Calculations on Mg$_{3}$Pt$_{2}$Ga (Fd$\bar{3}$m, cubic) with r2SCAN yield a cell volume V of 1660 Å³ and a number of formula units Z of 16.
With PBE, we obtain for TaWMoP$_{3}$ (Pm, monoclinic) a cell volume V (Z = 1) of 90.05 Å³.